Hf₁₆.₆₇O₆₆.₆₇Si₁₆.₆₇ glass, holes trapped by the film itself / HSE06 (remark: this method missed its lab check; a learned potential made the glass) / std. dev. over sites, vertical level vs. VBM, +2 → +1 0.22 eV / std. dev. over sites, vertical level vs. VBM, +1 → 0 0.33 eV
Ce₂NaRb₃Se₆ (C2/m) / r2SCAN+rVV10 / average QTAIM charge of Rb 0.79 e / average QTAIM charge of Na 0.86 e / average QTAIM charge of Ce 1.87 e / average QTAIM charge of Se -1.16 e
K₃NaO₁₀Se₄ (Pm) / PBEsol / lowest optical-branch frequency at the BZ center (negative for an imaginary mode) -86.02 1/cm / direction-averaged optical dielectric constant 3.086 / direction-averaged n(0) 1.757
NpOI (P4/nmm), sheet, 1 layer / LDA+U / valence band maximum below the vacuum level 4.73 eV